At the DFT-r2SCAN level, the (0 0 1) surface plane of ScNi₃ in P4̄m2, no. 115 shows a specific surface energy of 2.0 J m⁻².
According to PET-OMat-S (machine-learned potential), BaCuZnGe₂ in I4̄m2, no. 119 has an E_form of -0.4 eV per atom.
According to DFT-r2SCAN, CsRbTiF₆ in P312, no. 149 has an EFG tensor eigenvalue Vzz for F of 4.71 ×10²¹ V/m² and a fluorine electric field gradient (EFG) asymmetry parameter of 0.15.
At the r²SCAN+rVV10 level, Cs₄AuBr₇ in C2/m, no. 12 shows a density of states at the Fermi energy of 0.082 per eV per atom.
At the DFT-r2SCAN level, the (0001) surface plane of Mn₄Co₅Ga in R3̄m, no. 166 shows a specific surface energy of 2.3 J m⁻².
At the r²SCAN+U level, Na₃MgMn₂O₆ in P1, no. 1 shows an elastic stiffness constant C11 of 275 GPa, an elastic stiffness constant C12 of 82.0 GPa, an elastic stiffness constant C13 of 49.0 GPa, an elastic stiffness constant C22 of 246 GPa, an elastic stiffness constant C23 of 47.5 GPa and an elastic stiffness constant C33 of 214 GPa.
According to r²SCAN + SOC, MnNiPd₂ in P4/mmm, no. 123 has a spin magnetisation of 1.13 T.
At the DFT-r2SCAN level, Mg₅Sn₃(CN₂)₂N₆ in R3̄m, no. 166 shows a modulus of rigidity of 52 GPa and a Young's modulus of 140 GPa.